DFT results

crystal & space group & system & theory & result \\
\hline
Cu2ThK2S4 & C2/m & 3 GPa & HSE06 hybrid DFT & lowest optical-branch frequency at the BZ center (negative for an imaginary mode) 79.12 cm^-1 \\
ZnCuLa4 & P4/mmm & - & HSE06 hybrid DFT & lowest optical-branch frequency at the BZ center (negative for an imaginary mode) 38.13 cm^-1 \\
ZnAuPd & Cm & biaxial ε∥ = -0.75%, (001) plane & PET-OMat-S (machine-learned potential) & lowest optical-branch frequency at the BZ center (negative for an imaginary mode) 65.21 cm^-1 \\
matlockite-type PbFI & - & - & DFT (PBEsol) & lowest optical-branch frequency at the BZ center (negative for an imaginary mode) 40.18 cm^-1 \\
L21 AlCo2Mn & - & - & PET-OMat-S (machine-learned potential) & lowest optical-branch frequency at the BZ center (negative for an imaginary mode) 232.8 cm^-1 \\
ScZrGa & I4mm & on the lattice of ScZrAl & HSE12 & lowest optical-branch frequency at the BZ center (negative for an imaginary mode) 148.4 cm^-1 \\
GaTi3B4 & Pmmm & - & PET-OMAD-S (machine-learned potential) & lowest optical-branch frequency at the BZ center (negative for an imaginary mode) 177.9 cm^-1 \\
B3PSb2 & P3m1 & - & HSE06 hybrid DFT & lowest optical-branch frequency at the BZ center (negative for an imaginary mode) 92.30 cm^-1 \\
Li2Na2Cs4TeSe3 & Fmm2 & 3 GPa & r2SCAN meta-GGA & lowest optical-branch frequency at the BZ center (negative for an imaginary mode) 50.16 cm^-1 \\
ZnMgBa6S8 & R32 & - & HISS+SOC & lowest optical-branch frequency at the BZ center (negative for an imaginary mode) 59.45 cm^-1 \\
HgYCsBr6 & P312 & - & DFT (PBEsol) & lowest optical-branch frequency at the BZ center (negative for an imaginary mode) 23.68 cm^-1; relative permittivity εr (electronic contribution, averaged over directions) 3.346; directionally averaged long-wavelength refractive index 1.829; linear birefringence (e-ray index minus o-ray index) -0.197 \\
MgPb2SnSe4 & C2/m & at 1 GPa & PET-OMat-S (machine-learned potential) & lowest optical-branch frequency at the BZ center (negative for an imaginary mode) 45.69 cm^-1 \\
Ga2PN & P4/mmm & -1.2% biaxial strain in the (001) plane & HSE06 hybrid DFT & lowest optical-branch frequency at the BZ center (negative for an imaginary mode) -261.5 cm^-1 \\
ZnPtHfMg & F-43m & biaxial ε∥ = +1.5%, (001) plane & HSE06 hybrid DFT & lowest optical-branch frequency at the BZ center (negative for an imaginary mode) 88.73 cm^-1 \\
HfIn2CdO6 & R3 & - & r2SCAN meta-GGA & lowest optical-branch frequency at the BZ center (negative for an imaginary mode) 103.5 cm^-1; relative permittivity εr (electronic contribution, averaged over directions) 4.388; directionally averaged long-wavelength refractive index 2.095; linear birefringence (e-ray index minus o-ray index) -0.071 \\
orthorhombic PtSi & Pnma & - & r2SCAN meta-GGA & lowest optical-branch frequency at the BZ center (negative for an imaginary mode) -28.62 cm^-1 \\
TiIrZn2 & F-43m & - & vdW-DF & lowest optical-branch frequency at the BZ center (negative for an imaginary mode) 128.2 cm^-1 \\
ordered Mg0.4Cd0.6S & R3m & biaxial ε∥ = -0.75%, (0001) plane & DFT (PBEsol) & lowest optical-branch frequency at the BZ center (negative for an imaginary mode) 29.52 cm^-1; relative permittivity εr (electronic contribution, averaged over directions) 5.317; directionally averaged long-wavelength refractive index 2.306; linear birefringence (e-ray index minus o-ray index) -0.014 \\
AlIn3As2Sb2 & P3m1 & ε = +2% along [0001], all other strain components zero & PET-OMAD-S (machine-learned potential) & lowest optical-branch frequency at the BZ center (negative for an imaginary mode) 28.45 cm^-1 \\
Ag3ScAs2O8 & C2/m & - & DFT (PBEsol) & lowest optical-branch frequency at the BZ center (negative for an imaginary mode) -26.49 cm^-1 \\
Al2MoC2 & P-6m2 & - & PET-OMAD-S (machine-learned potential) & lowest optical-branch frequency at the BZ center (negative for an imaginary mode) -74.62 cm^-1 \\
wurtzite CdS & P63mc & -0.75% strain applied along the [1-100] axis & HISS+SOC & lowest optical-branch frequency at the BZ center (negative for an imaginary mode) 46.85 cm^-1 \\
Ba2Sc2O5 & P4/mmm & at 6 GPa & r2SCAN meta-GGA & lowest optical-branch frequency at the BZ center (negative for an imaginary mode) 94.18 cm^-1 \\
Ti2Rh & I4/mmm & +1% biaxial strain in the (100) plane & optB88-vdW & lowest optical-branch frequency at the BZ center (negative for an imaginary mode) 158.4 cm^-1 \\